Simulation summary

Crystal	Symmetry	Functional	Volume of the unit cell [Å³]	Number of atoms in the cell
GaTaHf	Ima2	hybrid DFT (HSE06)	217.4	12